Computed values

| formula | symmetry | functional | result |
|---|---|---|---|
| RbMo3Te3 | P63/m, hexagonal | r2SCAN+rVV10 | unit cell volume 386.4 Å³; number of formula units Z 2 |
| UZr<sub>2</sub>B<sub>6</sub> | P6/mmm | DFT (PBE) | unit cell volume 95.31 Å³; number of atoms in the cell 9; volume per atom 10.59 Å³ |
| C49 TiSi2 | Cmcm | PET-OMAD-S (machine-learned potential) | unit cell volume (12 atoms) 167.0 Å³ |
| K2TlRhBr6 | R-3 | r2SCAN+rVV10 | unit cell volume (hexagonal axes, Z = 3) 957.0 Å³ |
| CoNiAl2 | P4/mmm | r2SCAN meta-GGA | unit cell volume 46.63 Å³; number of formula units Z 1 |
| V<sub>3</sub>BC<sub>2</sub> | Cmcm | DFT (PBE) | unit cell volume 218.6 Å³; number of atoms in the cell 24 |
| Ni<sub>2</sub>BeSi | P6<sub>3</sub>/mmc | r2SCAN meta-GGA | unit cell volume 83.60 Å³; number of atoms in the cell 8; volume per atom 10.45 Å³ |
| YCo<sub>2</sub>NiB | P4/mmm | r2SCAN meta-GGA | unit cell volume (5 atoms) 63.00 Å³ |
| EuF<sub>3</sub> | Pnma | r2SCAN meta-GGA | unit cell volume 204.1 Å³; number of atoms in the cell 16; volume per atom 12.76 Å³ |
| SrC<sub>2</sub> | C2/m | rMS-RPBEl | unit cell volume 243.7 Å³; number of formula units Z 4 |
| α-CsPbI<sub>3</sub> | - | AM05 | unit cell volume 247.9 Å³; number of formula units Z 1; volume per atom 49.58 Å³ |
| Y<sub>3</sub>GeTe<sub>2</sub> | P-3m1 | DFT (PBEsol) | unit cell volume 162.5 Å³; number of atoms in the cell 6 |
| BiMgSc<sub>2</sub>O<sub>6</sub> | R3 | r2SCAN meta-GGA | unit cell volume (hexagonal axes) 367.8 Å³; number of atoms in the cell 30; volume per atom 12.26 Å³ |
| La<sub>3</sub>Ag<sub>2</sub>NiSn<sub>3</sub> | P-62m | MACE-MPA-0 (machine-learned potential) | unit cell volume 225.2 Å³; number of formula units Z 1 |
| ordered Cs<sub>0.75</sub>Na<sub>0.25</sub>Te | Immm | PBEsol+D3(BJ) | unit cell volume 704.6 Å³; number of atoms in the cell 16 |
| ordered Si<sub>0.5</sub>Ge<sub>0.5</sub> | P-6m2 | GFN1-xTB (tight binding) | unit cell volume (8 atoms) 184.2 Å³ |
| L21 Ru<sub>2</sub>TiGe | - | HSEsol | unit cell volume (16 atoms) 213.1 Å³ |
| RbNbTe<sub>3</sub> | Cmc2<sub>1</sub> | PET-OMat-S (machine-learned potential) | unit cell volume 709.9 Å³; number of atoms in the cell 20 |
| Ir<sub>3</sub>Co<sub>4</sub> | R3m | DFT (PBEsol) | unit cell volume (hexagonal axes, Z = 3) 257.6 Å³ |
| Nb<sub>5</sub>W<sub>4</sub> | I4/mmm | r2SCAN meta-GGA | unit cell volume 305.1 Å³; number of formula units Z 2 |
| Sn<sub>2</sub>S<sub>3</sub>Se | C2/m | r2SCAN+D3(BJ) | unit cell volume 580.5 Å³; number of formula units Z 4 |
| Cs4Sn2Bi3As | Cm | r2SCAN meta-GGA | unit cell volume 962.0 Å³; number of formula units Z 2 |
| Fe<sub>3</sub>N<sub>2</sub> | R-3c | r2SCAN meta-GGA | unit cell volume (hexagonal axes, Z = 6) 254.8 Å³ |
| La<sub>3</sub>Tl<sub>2</sub> | Immm | PET-OMAD-S (machine-learned potential) | unit cell volume 310.6 Å³; number of atoms in the cell 10 |
| SiC | R3m | r2SCAN meta-GGA | unit cell volume (hexagonal axes, Z = 12) 255.6 Å³; volume per atom 10.65 Å³ |
| Cu<sub>7</sub>Si | Immm | PET-MAD-S 1.6 (machine-learned potential) | unit cell volume 184.5 Å³; number of formula units Z 2 |
| ordered CdS<sub>0.2</sub>Te<sub>0.8</sub> | R3m | DFT-LDA | unit cell volume (hexagonal axes) 948.3 Å³; number of atoms in the cell 30 |
| Ta<sub>8</sub>Si | I4/mmm | HSE06 hybrid DFT | unit cell volume (18 atoms) 316.1 Å³ |
| POF<sub>3</sub> | P-3m1 | r2SCAN+D4 | unit cell volume (Z = 2) 143.4 Å³; volume per atom 14.34 Å³ |
| TaC2O6 | P-3 | r2SCAN+rVV10 | unit cell volume (Z = 6) 952.6 Å³; volume per atom 17.64 Å³ |
| rocksalt BaSe | Fm-3m | DFT-LDA | unit cell volume (8 atoms) 273.7 Å³ |
| CrB-type YCo | Cmcm | r2SCAN meta-GGA | unit cell volume (Z = 4) 167.2 Å³; volume per atom 20.90 Å³ |